| Crystal | Symmetry | Functional | Cell volume V [Å³] | Number of atoms in the cell |
|---|---|---|---|---|
| cesium magnesium thallium fluoride CsMgTlF₄ | I4mm, no. 107 | WC | 245.5 | 14 |